Computed values

formula; symmetry; method; result
Zr6C5; C2/m; DFT (r2SCAN); conventional cell volume (Z = 2) 315.5 Å³
rhombohedral CrSiTe3 (chromium silicon telluride); #148; PET-OMat-S+D3(BJ) (machine-learned potential); conventional cell volume (hexagonal axes, Z = 6) 777.7 Å³
monoclinic ordered Sn0.5Ge0.5F4; #12; PBE+D3; "conventional cell volume (20 atoms) 265.3 Å³; volume per atom 13.27 Å³"
tetragonal CsRbBr2; #123; SevenNet-l3i5+D3(BJ) (machine-learned potential); "conventional cell volume 150.9 Å³; number of formula units Z 1"
CaV2O4; Fddd; r2SCAN+U; conventional cell volume (56 atoms) 672.6 Å³
cubic ZrRuSb; #216; DFT (LDA); "conventional cell volume 240.2 Å³; number of atoms in the cell 12; volume per atom 20.02 Å³"
monoclinic Zr2PtGe; #11; DFT (r2SCAN); "conventional cell volume 155.3 Å³; number of atoms in the cell 8"
trigonal AuSbPBr; #156; r2SCAN+D4; conventional cell volume (8 atoms) 206.8 Å³